Simulation summary

tetragonal Cu$_4$Ge$_9$O$_{20}$ (space group I4$_1$/a)
functional: r²SCAN+U
M$_{tot}$: 0.00 μB per formula unit

LiPt3Sn2 (space group P6/mmm)
functional: r2SCAN
total spin moment: 0.00 μB/formula unit

CuTiSe2 (space group Pm)
functional: optB86b-vdW
net magnetic moment: 0.97 μB/formula unit

monoclinic ruthenium gallium phosphide (Ru$_2$GaP) (space group P2$_1$)
functional: LDA
net moment m per formula unit: 0.00 Bohr magnetons

orthorhombic bismuth aluminum oxide (Bi$_2$Al$_4$O$_9$) (space group Pbam)
functional: r2SCAN
magnetic moment: 0.00 μB/formula unit

rhombohedral Li$_4$CoAuIn$_2$ intermetallic (space group R3m)
functional: PBE
remark: another spin order may be lower
net magnetic moment: 0.66 μB per formula unit

Li3Ba2MgSb4 (space group P-4m2)
functional: r²SCAN+rVV10
total magnetic moment: 0.00 μB/formula unit

FeVO3 (space group Pna21)
functional: r²SCAN+U
total magnetic moment: 0.00 μB per formula unit

Fe3Rh2Al (space group P4/mmm)
functional: r2SCAN
magnetic moment: 9.61 μB/formula unit

orthorhombic AlB$_{12}$LiMg$_2$Y$_2$ (space group Pmc2$_1$)
functional: r2SCAN
total spin moment: 0.00 μB per formula unit

orthorhombic hafnium vanadium titanium oxide (HfV$_2$TiO$_8$) (space group Pmmm)
functional: PBEsol
remark: another spin order may be lower
total spin moment per formula unit: 2.00 μB

orthorhombic potassium sodium calcium hydride (KNaCa$_2$H$_6$) (space group Pmc2$_1$)
functional: r2SCAN
total magnetic moment per formula unit: 0.00 μB

tetragonal Mn$_2$Fe$_3$Pt$_2$Ni$_3$ intermetallic (space group P4/mmm)
functional: HISS
remark: not the ground state
magnetic moment per formula unit: 20.33 μB

cubic lithium silver antimonide (LiAg$_2$Sb) (space group Fm-3m)
functional: r2SCAN
net moment per formula unit: 0.00 μB

orthorhombic lithium iron technetium oxide (LiFeTcO$_4$) (space group Imma)
functional: HSE06
total magnetic moment: 8.00 μB/formula unit

orthorhombic Co$_6$PdPt$_3$Ni$_6$ intermetallic (space group Fmm2)
functional: PBEsol
remark: another spin order may be lower
total magnetic moment: 16.59 μB per formula unit

Ce3ThN4Te2 (space group P4mm)
functional: r2SCAN
total spin moment per formula unit: 0.00 μB

Lu6Zr21C26 (space group I4mm)
functional: r2SCAN
net moment m per formula unit: 0.91 Bohr magnetons

monoclinic potassium copper magnesium fluoride (K$_3$CuMg$_2$F$_9$) (space group C2/m)
functional: r2SCAN
total spin moment: 0.00 μB/formula unit

BaSm2Te4 (space group Pnma)
functional: r2SCAN
remark: 4f moments left out
magnetic moment: 0.00 μB/formula unit

Mn2Al2Sn3Si2 (space group Immm)
functional: r2SCAN
magnetic moment: 0.00 μB/formula unit

orthorhombic magnesium cadmium selenide (MgCdSe$_2$) (space group Pmn2$_1$)
functional: r²SCAN+rVV10
M$_{tot}$: 0.00 μB per formula unit

tetragonal BrCl$_4$CrTl$_3$ (space group P4/mbm)
functional: r²SCAN+U+rVV10
total magnetic moment: 0.00 μB/formula unit

cubic HfNi$_4$Pt intermetallic (space group F-43m)
functional: r2SCAN
magnetic moment: 1.27 μB per formula unit